Formula; Symmetry; Case; Theory; Remark; Formation energy [eV/atom]; measured
hexagonal As2 Ga1 Y6; P-62m; -; r2SCAN+rVV10; -; -0.93; -
hexagonal Ca2 Ga3 Ru1; P6₃/mmc; -; DFT (r2SCAN); -; -0.52; -
orthorhombic Au1 Ba3; Pnma; -; DFT (r2SCAN); -; -0.43; -
monoclinic Sb1 Sc1 Se3; P2₁/m; -; DFT-PBEsol; -; -0.96; -
trigonal Al1 Ba1 Ir1 O6; P-31m; -; N12; -; -1.53; -
CsCuZnTiSe4; Pc; -; HSEsol; -; -1.06; -
Pt5CuZn4; P4/mmm; -; MS0; doubtful: it includes the strain energy of another functional's geometry; -0.48; -
triclinic I15 La10 Os2; P-1; -; r2SCAN+rVV10; -; -1.46; -
tetragonal Br1 Er1 O1; P4/nmm; -; HSE06+D3; -; -3.19; -
orthorhombic Mo3 S8 Zr1; Imm2; -; rev-vdW-DF2; -; -1.08; -
Sc0.9In0.1NbO4; P2/c; random alloy; DFT (r2SCAN); -; -3.27; -
tetragonal Ge2 Nb1 V2; P4/mbm; -; hybrid DFT (HSE06); -; -0.36; -
trigonal Ag1 Bi1 Cr2 O8; P-3m1; -; DFT (r2SCAN); -; -1.48; -
monoclinic Cr1 Na3 Se6 V2; C2/m; -; DFT (r2SCAN); -; -1.13; -
tetragonal Co1 Ga10 La2; I4/mmm; -; MACE-MPA-0 (machine-learned potential); -; -0.48; -
Ba2NpZrO6; C2/m; -; DFT (r2SCAN); -; -3.50; -
Fe2CoPdN; P4/mmm; -; DFT (r2SCAN); -; -0.14; -
rhombohedral Ga2 O3; R-3; -; DFT (r2SCAN); -; -2.00; Ga2 O3 (C2/m): formation enthalpy -1089 kJ/mol (298.15 K)
hexagonal Li₂O₂; -; -; DFT (r2SCAN); -; -1.53; formation enthalpy -633 kJ/mol, or -1.64 eV/atom (298 K)
orthorhombic Fe2 Pt1; Cmmm; -; DFT (r2SCAN); -; -0.22; -
monoclinic I6 Pb1 Pt1; C2/m; -; r2SCAN+rVV10; -; -0.31; -
tetragonal Co9 Cr2 Ti1; P4/mmm; -; hybrid DFT (HSE06); doubtful: a missing or small moment may come from starting with too little spin, or none; 0.72; -
hexagonal Ba3 Ca1 Fe2 O9; P6₃/mmc; -; r2SCAN+U; -; -2.37; -
trigonal Cl1 H2 K3; P-3m1; -; RPA@r2SCAN; -; -0.94; -
CuSiAsTe; R3m; -; hybrid DFT (HSE06); -; -0.06; -
NiFePa2O8; I-4; -; r2SCAN+U; -; -2.79; -
hexagonal Hg1 S2 Ta1; P-6m2; -; r2SCAN+rVV10; -; -0.89; -
orthorhombic As1 C4 Sb1 Sn2 Zr8; Imm2; -; MACE-MPA-0 (machine-learned potential); -; -0.86; -
monoclinic Sb1 Se3 Sn1; P2₁/m; -; r2SCAN+rVV10; -; -0.33; -
monoclinic B4 C1; Cm; -; DFT (r2SCAN); -; -0.13; B4 C1 (R-3m): formation enthalpy -71.13 kJ/mol (298 K)
monoclinic Bi3 Fe2 Pt2 Sb1 Zr4; C2; -; DFT (r2SCAN); -; -0.59; -
rhombohedral As2 Ti1 Y1; R-3m; -; DFT (r2SCAN); -; -1.34; -